First-principles data

CdZn4O5 (space group I-4m2)
functional: MACE-MPA-0 (machine-learned potential)
wavenumber of the lowest-lying optical phonon at the Brillouin zone centre (negative if imaginary): 59.78 cm⁻¹

SnNi2Sb (space group #166), same cell size and shape as Au2SnSb
functional: r²SCAN
wavenumber of the lowest-lying optical phonon at the Brillouin zone centre (negative if imaginary): -89.39 cm⁻¹

ZnFe2Y3 (space group #123)
functional: GGA-PBEsol
wavenumber of the lowest-lying optical phonon at the Brillouin zone centre (negative if imaginary): 59.22 cm⁻¹

NiIrBa2O6 (space group #225), (001) biaxial strain, ε_∥ = +3%, ε_⊥ = 0
functional: PET-OMat-S (machine-learned potential)
wavenumber of the lowest-lying optical phonon at the Brillouin zone centre (negative if imaginary): 61.06 cm⁻¹

Co2ZnGe2 (space group P-3m1)
functional: HSE
wavenumber of the lowest-lying optical phonon at the Brillouin zone centre (negative if imaginary): 140.5 cm⁻¹

ordered Zn0.2Cd0.8S0.2Se0.8 (space group #44)
functional: PET-OMat-S (machine-learned potential)
wavenumber of the lowest-lying optical phonon at the Brillouin zone centre (negative if imaginary): 36.32 cm⁻¹

CN2OS2 (space group #19), P = 2 GPa
functional: rVV10
wavenumber of the lowest-lying optical phonon at the Brillouin zone centre (negative if imaginary): 59.42 cm⁻¹

Mo2HfTaP4 (space group #25)
functional: HSE
wavenumber of the lowest-lying optical phonon at the Brillouin zone centre (negative if imaginary): 105.8 cm⁻¹

GaMn2Cr (space group #225)
functional: PET-OMat-S (machine-learned potential)
wavenumber of the lowest-lying optical phonon at the Brillouin zone centre (negative if imaginary): 161.6 cm⁻¹

Li2Ga2Se3Te (space group C2)
functional: GGA-PBEsol
wavenumber of the lowest-lying optical phonon at the Brillouin zone centre (negative if imaginary): 59.37 cm⁻¹
relative permittivity ε_r (electronic contribution, averaged over directions): 6.496
directionally averaged long-wavelength refractive index: 2.549

Ag3Na3Sb2 (space group #166), ε_[0001] = +1%, uniaxial
functional: MACE-MPA-0 (machine-learned potential)
wavenumber of the lowest-lying optical phonon at the Brillouin zone centre (negative if imaginary): 44.46 cm⁻¹

rutile-type IrO2, under uniaxial strain of +2% in the [100] direction, other dimensions fixed
functional: r²SCAN
wavenumber of the lowest-lying optical phonon at the Brillouin zone centre (negative if imaginary): 177.8 cm⁻¹